Calculated properties

[DFT (PBEsol)] Pb2Si3Ge5 (space group I-4m2, no. 119): unit cell volume = 497.8 Å³, number of formula units Z = 2, volume per atom = 24.89 Å³
[DFT (r2SCAN)] HgPb3Se3Te (space group R3m, no. 160): unit cell volume (hexagonal axes) = 776.7 Å³, number of atoms in the cell = 24, volume per atom = 32.36 Å³
[DFT (r2SCAN)] ordered Zr2Ge0.5Si0.5 (space group I422, no. 97): unit cell volume (12 atoms) = 236.6 Å³, volume per atom = 19.72 Å³
[DFT (PBEsol)] intermetallic Ni2AgIn3 (space group Cmmm, no. 65): unit cell volume = 219.8 Å³, number of atoms in the cell = 12, volume per atom = 18.32 Å³
[SevenNet-0 (machine-learned potential)] vanadium iridium selenide (VIr2Se6) (space group C2/m, no. 12): unit cell volume = 355.3 Å³, number of formula units Z = 2
[B1WC] Al2SeSTe (space group Cc, no. 9): unit cell volume (20 atoms) = 523.6 Å³, volume per atom = 26.18 Å³
[optB86b-vdW] Sr2Ag2PAs (space group P-6m2, no. 187): unit cell volume = 142.9 Å³, number of atoms in the cell = 6
[PET-OMat-S (machine-learned potential)] intermetallic Ti4AuZn (space group C2/m, no. 12): unit cell volume = 202.0 Å³, number of atoms in the cell = 12
[BEEF-vdW] intermetallic Pt5RuZn4 (space group P4/mmm, no. 123): unit cell volume = 151.4 Å³, number of formula units Z = 1, volume per atom = 15.14 Å³
[DFT (r2SCAN)] intermetallic Ag2Au (space group Immm, no. 71): unit cell volume (Z = 2) = 104.1 Å³
[r2SCAN+rVV10] PbGeSe2 (space group R3m, no. 160): unit cell volume (hexagonal axes) = 307.4 Å³, number of atoms in the cell = 12
[DFT (r2SCAN)] Y2ThGe2Te (space group Pmmn, no. 59): unit cell volume = 311.4 Å³, number of formula units Z = 2, volume per atom = 25.95 Å³
[SevenNet-0 (machine-learned potential)] manganese phosphide (Mn3P) (space group I-4, no. 82): unit cell volume = 346.2 Å³, number of atoms in the cell = 32
[PET-MAD-S 1.6 (machine-learned potential)] niobium vanadium silicide (NbV2Si) (space group Ama2, no. 40): unit cell volume (Z = 4) = 224.8 Å³
[MACE-MPA-0 (machine-learned potential)] zinc-blende CdO: unit cell volume = 136.6 Å³, number of formula units Z = 4
[MACE-MPA-0 (machine-learned potential)] intermetallic CoAg2Ni6Cu6 (space group Fmm2, no. 42): unit cell volume = 740.6 Å³, number of formula units Z = 4, volume per atom = 12.34 Å³